Computed values

O7 Sn1 Ti3 in P2₁/m, bismuth incorporated on the tin sublattice, 1 out of 4
functional: HSE
remark: doubtful: it includes the strain energy of another functional's geometry
substitution energy: 1.2 eV